Computed values

Formula & Space group & Case & Functional & Remark & Result \\
\hline
HgCd2Te3 & Cmc21 & Cd vacancy, in the growth that favours it most & r²SCAN+rVV10 with HSE06 band edges & further charges may be stable & formation energy in the +4 charge state with the Fermi level at the valence band maximum 2.22 eV; formation energy in the +3 charge state with the Fermi level at the valence band maximum 1.72 eV; formation energy in the +2 charge state with the Fermi level at the valence band maximum 1.47 eV; formation energy in the +1 charge state with the Fermi level at the valence band maximum 1.70 eV; formation energy in the 0 charge state with the Fermi level at the valence band maximum 1.44 eV; formation energy in the -1 charge state with the Fermi level at the valence band maximum 1.85 eV \\
CdInSbTe & No. 160 & $\mathrm{V_{Sb}}$, in the growth that favours it most & r²SCAN+rVV10 with HSE06 band edges & further charges may be stable & formation energy in the -3 charge state with the Fermi level at the valence band maximum 4.51 eV \\
monoclinic zirconium oxide & No. 14 & $\mathrm{V_{Zr}}$, in the growth that favours it most & r²SCAN with HSE06 band edges & further charges may be stable & formation energy in the +2 charge state with the Fermi level at the valence band maximum 5.24 eV; formation energy in the +1 charge state with the Fermi level at the valence band maximum 5.39 eV; formation energy in the 0 charge state with the Fermi level at the valence band maximum 6.28 eV; formation energy in the -1 charge state with the Fermi level at the valence band maximum 8.19 eV; formation energy in the -2 charge state with the Fermi level at the valence band maximum 10.20 eV; formation energy in the -4 charge state with the Fermi level at the valence band maximum 13.87 eV \\
wurtzite GaAs & P63mc & Mg on Ga's site, in the growth that favours it most & r²SCAN with HSE06 band edges & - & formation energy in the 0 charge state with the Fermi level at the valence band maximum 0.87 eV; formation energy in the -1 charge state with the Fermi level at the valence band maximum 0.91 eV \\